Calculated properties

r2SCAN gives Ge3IrRb (I4mm) a net magnetic moment of 0.00 μB/atom.